Computed values

compound  symmetry  theory  G0W0 quasiparticle lifetime of electrons 2 eV above the Fermi level [fs]  electron inelastic mean free path λ at 2 eV in the G0W0 approximation [nm]  electron inelastic mean free path λ at 5 eV in the G0W0 approximation [nm]  hot-hole lifetime at 2 eV (G0W0) [fs]  G0W0 hole inelastic mean free path at 2 eV [nm]
cubic Rh4KSb12  No. 204  G0W0@r²SCAN  8.1  3.2  1.2  13.8  3.4